Within r2SCAN, the 237Np Mössbauer spectrum of Cs4Np3Si4O17 (space group C2/m) is found to have a ⟨δ⟩ relative to NpAl₂ of -27 mm/s.